HfSi$_2$/3C-SiC(001) Schottky contact | DFT-r2SCAN | interface energy: 2.12 J/m²
Ag$_3$Sb/ZnO(10-10) Schottky contact | DFT-r2SCAN | interface energy: 1.13 J/m²
Zr3Ir on AlAs(001) | DFT-r2SCAN | interface energy: -0.12 J/m²
YB$_2$/ZnO(0001) Schottky contact | DFT-r2SCAN | interface energy: -4.59 J/m²
ScGa$_2$/GaN(0001) Schottky contact | DFT-r2SCAN | interface energy: 0.32 J/m²
NiSi/In$_2$AsP(001) Schottky contact | DFT-r2SCAN | interface energy: 1.26 J/m²
HfNi$_2$Si$_2$/3C-SiC(110) Schottky contact | DFT-r2SCAN | interface energy: 2.60 J/m²
CoSi$_2$/ZnO(10-10) Schottky contact | DFT-r2SCAN | interface energy: 0.99 J/m²
PtSi on Ge(001) | DFT-r2SCAN | interface energy: 0.55 J/m²
NiZn on ZnTe(110) | DFT-r2SCAN | interface energy: 1.11 J/m²
YSi/BP(110) Schottky contact | DFT-r2SCAN | interface energy: 0.53 J/m²
Cu3Se2 on 3C-SiC(001) | DFT-r2SCAN | interface energy: 1.02 J/m²
NiBi2 on AlN(0001) | DFT-r2SCAN | interface energy: 2.09 J/m²
NiSi$_2$/diamond(001) Schottky contact | DFT-r2SCAN | interface energy: 3.22 J/m²
Sm/GaP(110) Schottky contact | DFT-r2SCAN | interface energy: -2.55 J/m²
ScSi/ZnSe(110) Schottky contact | DFT-r2SCAN | interface energy: -0.639 J/m²
LaTe/3C-SiC(110) Schottky contact | DFT-r2SCAN | interface energy: 2.18 J/m²
Ag$_3$In/GaN(000-1) Schottky contact | DFT-r2SCAN | interface energy: 1.19 J/m²
CaSi/Si(111) Schottky contact, with segregated Sb | DFT-r2SCAN | interface energy: 0.33 J/m²
AuZn/AlN(0001) Schottky contact | DFT-r2SCAN | interface energy: 1.47 J/m²
Hf$_3$Si$_2$/InGaAs$_2$(110) Schottky contact | DFT-r2SCAN | interface energy: 0.82 J/m²
V2B3 on O-terminated diamond(110) | DFT-r2SCAN | interface energy: -0.69 J/m²
Zr$_2$Si/Si(110) Schottky contact, with segregated Au | DFT-r2SCAN | interface energy: 0.56 J/m²
CaSi on Si(001), with segregated S | DFT-r2SCAN | interface energy: 0.25 J/m²